Calculated properties

* orthorhombic MgZn2Se3 [Imm2], temperature: 300, mass of: Zn, mass: 112.4: Boltzmann equation in r2SCAN+rVV10, with Zn's mass set to 112.4 share of the lattice thermal conductivity that is tunnelling between modes at 300 K by the Boltzmann equation in r2SCAN, with one element's mass changed 0.83 %, share of the heat-carrying phonons' scattering that is by four-phonon collisions at 300 K by the Boltzmann equation in r2SCAN, with one element's mass changed 12.1 %, free path beyond which half of the heat is carried at 300 K by the Boltzmann equation in r2SCAN, with one element's mass changed 187.1 nm, lattice thermal conductivity along a at 300 K by the Boltzmann equation in r2SCAN, with one element's mass changed 10.30 W/(m K), lattice thermal conductivity along b at 300 K by the Boltzmann equation in r2SCAN, with one element's mass changed 8.43 W/(m K), lattice thermal conductivity along c at 300 K by the Boltzmann equation in r2SCAN, with one element's mass changed 8.61 W/(m K)
* rhombohedral TlLaS2 [R-3m], temperature: 300, mass of: La, mass: 88.9: Boltzmann equation in r2SCAN+rVV10, with La's mass set to 88.9 share of the lattice thermal conductivity that is tunnelling between modes at 300 K by the Boltzmann equation in r2SCAN, with one element's mass changed 4.48 %, share of the heat-carrying phonons' scattering that is by four-phonon collisions at 300 K by the Boltzmann equation in r2SCAN, with one element's mass changed 22.9 %, free path beyond which half of the heat is carried at 300 K by the Boltzmann equation in r2SCAN, with one element's mass changed 7.8 nm, lattice thermal conductivity along a at 300 K by the Boltzmann equation in r2SCAN, with one element's mass changed 2.38 W/(m K), lattice thermal conductivity along b at 300 K by the Boltzmann equation in r2SCAN, with one element's mass changed 2.38 W/(m K), lattice thermal conductivity along c at 300 K by the Boltzmann equation in r2SCAN, with one element's mass changed 1.37 W/(m K)
* orthorhombic MgGeN2 [Pna21], temperature: 300, mass of: Mg, mass: 72.6: Boltzmann equation in r2SCAN, with Mg's mass set to 72.6 share of the lattice thermal conductivity that is tunnelling between modes at 300 K by the Boltzmann equation in r2SCAN, with one element's mass changed 0.41 %, share of the heat-carrying phonons' scattering that is by four-phonon collisions at 300 K by the Boltzmann equation in r2SCAN, with one element's mass changed 2.6 %, free path beyond which half of the heat is carried at 300 K by the Boltzmann equation in r2SCAN, with one element's mass changed 326.4 nm, lattice thermal conductivity along a at 300 K by the Boltzmann equation in r2SCAN, with one element's mass changed 50.02 W/(m K), lattice thermal conductivity along b at 300 K by the Boltzmann equation in r2SCAN, with one element's mass changed 51.57 W/(m K), lattice thermal conductivity along c at 300 K by the Boltzmann equation in r2SCAN, with one element's mass changed 53.15 W/(m K)